Simulation summary

| crystal | space group | case | theory | remark | substitution energy [eV] |
|---|---|---|---|---|---|
| PtIn2 | Fm-3m | Ta substituting for Pt, 1 in 8 | optB88-vdW | doubtful: it includes the strain energy of another functional's geometry | 3.72 |
| ZrPdAs | P63/mmc | Y substituting for Zr (site 1 of 2), 1 in 16 | MS-B86bl | doubtful: it includes the strain energy of another functional's geometry | -0.99 |
| In2AsSb | P4/nmm | S substituting for As, 1 in 8 | DFT-LDA | doubtful: it includes the strain energy of another functional's geometry | -0.54 |
| D019 Mn₃Ga | P6₃/mmc, #194 | vanadium substitutional on Ga, on 1 of 6 sublattice sites | rMS-RPBEl | not the ground state; doubtful: it includes the strain energy of another functional's geometry | 0.32 |
| TaAs | I4₁md, #109 | Ti_Ta center, on 1 of 18 sublattice sites | r2SCAN meta-GGA | doubtful | -0.73 |
| CaGa₄O₇ | C2/c, #15 | Hg_Ga center (site 2 of 2), on 1 of 8 sublattice sites | HSE06 hybrid DFT | doubtful: it includes the strain energy of another functional's geometry | 6.74 |
| Heusler HfNi₂Sn | - | Ti_Hf center, on 1 of 8 sublattice sites | PET-MAD-S 1.6 (machine-learned potential) | - | 0.24 |
| Ge5Si3 | P-4m2 | P substituting for Ge (site 3 of 3), 1 in 20 | DFT (PBEsol) | - | 0.42 |
| Sr₆PtNi | P3̄1c, #163 | Pd_Pt center, on 1 of 4 sublattice sites | PET-OMAD-S (machine-learned potential) | - | 0.65 |
| MgY₂Te₄ | I4₁/amd, #141 | Bi_Te center, on 1 of 16 sublattice sites | PET-OMat-S (machine-learned potential) | - | 2.32 |
| 1T-NbS₂ | - | Ni_Nb center, on 1 of 9 sublattice sites | rVV10 | - | 2.74 |
| KInGe₂O₆ | C2/c, #15 | S_O center (site 2 of 3), on 1 of 24 sublattice sites | DFT (PBEsol) | - | 3.01 |